r2SCAN run on Hf2VIrO8 [Cmm2], on the lattice of Hf2NbIrO8 finished: nearest-neighbor distance averaged over all atoms = 1.958 Å, average nearest-neighbor distance at the 6-coordinate V site = 1.946 Å
r2SCAN run on K7SrGd2B15O30 [R32] finished: E_VBM − E_VBM(opposite spin) = 0.18 eV, fully spin-polarised energy range at the bottom of the conduction band = 0.01 eV
r2SCAN run on tetragonal Na2GaH5 [P4/mmm] finished: reciprocal of the direction-averaged inverse hole effective mass = 0.754 m₀
r2SCAN+rVV10 run on (102) tetragonal SrZnAsF surface [P4/nmm] finished: surface ionization energy = 3.58 eV
r2SCAN + spin-orbit coupling run on monoclinic RhV3O9 [C2/c], hole-type charge carriers (remark: The undoped crystal's own electrons and holes change the coefficient by 10 μV/K or more up to 10¹⁹ per cm³ at 900 K, and the second set's often at heavier doping and lower temperature too. Those values, of which some even have their sign reversed, hang on the gap, and on giving electrons and holes the same relaxation time. r2SCAN usually makes a gap too narrow. HSE06 gives these bands a gap of 2.19 eV) finished: Seebeck coefficient at 600 K and a carrier concentration of 1e+18 cm⁻³ = 737 uV/K, Seebeck coefficient at 600 K and a carrier concentration of 1e+19 cm⁻³ = 548 uV/K, Seebeck coefficient at 600 K and a carrier concentration of 1e+20 cm⁻³ = 349 uV/K, Seebeck coefficient at 600 K and a carrier concentration of 1e+21 cm⁻³ = 146 uV/K
HSE06+D3(BJ) run on triclinic PtSe2I6 [P-1] finished: atomic volume = 34.1 Å³/atom
r2SCAN + spin-orbit coupling run on orthorhombic LiAuSe [Fddd] finished: hole-band spin splitting = 0.00 meV, coefficient α of the SOC-induced valence-band spin splitting = 0.00 eV Å, conduction band spin-splitting energy = 0.00 meV, coefficient α of the linear-in-k spin splitting in the conduction band = 0.00 eV Å
r2SCAN+rVV10 run on Gd(NO3)3·6H2O [P-1] finished: saturation magnetization = 0.28 T
r2SCAN+rVV10 run on La4Se3S [Pm-3m] finished: shear modulus of elasticity = 36.6 GPa, Young's modulus (Y) = 94.9 GPa, lateral contraction ratio ν = 0.30, D_calc = 6.24 g/cm³, hydrostatic bulk modulus = 78.4 GPa, Ranganathan–Ostoja-Starzewski anisotropy index = 3.4
Boltzmann transport at a constant relaxation time (r2SCAN's bands fitted to HSE06's, with spin-orbit coupling) run on cubic CsTlBr3 [Fm-3m] finished: hole complexity factor at 600 K and p = 10²¹ cm⁻³ = 2.5
r2SCAN+U run on cubic ZnCoCr4O8 [F-43m] finished: atomic volume = 10.3 Å³/atom
r2SCAN with HSE06 band edges run on tetragonal cadmium oxyorthosilicate [P4/nmm], indium at the cadmium position (In_Cd), Wyckoff site 2c, atomic coordinates 0.25, 0.25, 0.46 (remark: further charges may be stable) finished: (+/0) thermodynamic transition level above the valence band edge = 2.50 eV, (+/0) thermodynamic transition level below the conduction band edge = 0.02 eV
r2SCAN run on Sr2Ca(BO3)2 [C2/m], at 300 K finished: median MFP of heat-carrying phonons = 16 nm, median group velocity of heat-carrying phonons = 3.3 km/s, median phonon lifetime (heat-carrying modes) = 4.2 ps
HSE06 run on monoclinic Mg5MnS6 [C2/m] finished: calculated minimum direct band gap = 3.46 eV
r2SCAN+rVV10 run on Na2LiGaBr4 [Imma] finished: b-axis electron effective mass = 0.42 m₀, effective electron mass in the a direction = 0.86 m₀, electron effective mass along the c axis = 0.89 m₀
r2SCAN+rVV10 run on (110) orthorhombic Li7SbS2 surface [Imm2] finished: E_surf = 0.45 J/m^2
r2SCAN with HSE06 band edges run on monoclinic Hf3O3N2 [Cm], manganese at the hafnium position (Mn_Hf), Wyckoff 2a (0.05, 0, 0.68), at the chemical potential limit that most favors the defect finished: ΔE_f(q = +3) with the Fermi energy at the VBM = 2.02 eV, ΔE_f(q = +2) with the Fermi energy at the VBM = 2.13 eV, ΔE_f(q = +1) with the Fermi energy at the VBM = 2.45 eV, ΔE_f(q = 0) with the Fermi energy at the VBM = 3.09 eV, ΔE_f(q = -1) with the Fermi energy at the VBM = 4.38 eV, ΔE_f(q = -2) with the Fermi energy at the VBM = 7.05 eV
r2SCAN+U run on Ho2CuB8O16 [Pbam] finished: magnetic moment at the copper sites with 4f moments omitted = 0.74 Bohr magnetons
r2SCAN run on monoclinic Ba5Ca [C2/m] finished: hydrostatic bulk modulus = 8.8 GPa
vdW-DF3-opt2 run on In6AlPAs6 [Imm2] finished: calculated HOMO-LUMO energy gap ΔE_HL = 0.000 eV
r2SCAN+rVV10 with HSE06 band edges run on trigonal WMoSe4 [P-3m1], molybdenum vacancy defect (v_Mo), optimal growth conditions for forming the defect (remark: further charges may be stable) finished: ΔE_f(q = 0) with the Fermi energy at the VBM = 3.67 eV, ΔE_f(q = -1) with the Fermi energy at the VBM = 4.00 eV, ΔE_f(q = -2) with the Fermi energy at the VBM = 4.77 eV, ΔE_f(q = -4) with the Fermi energy at the VBM = 6.12 eV
r2SCAN run on rhombohedral Li4CuGa3 [R3m] finished: ΔH_f = -0.33 eV atom⁻¹
r2SCAN run on GdIrGe [Pnma] finished: ΔH_f = -0.94 eV atom⁻¹
HSE06 run on (100) orthorhombic InGaN2 surface [Pmc21], terminated by GaN over InN, from the bulk band edges finished: surface electron affinity = 4.94 eV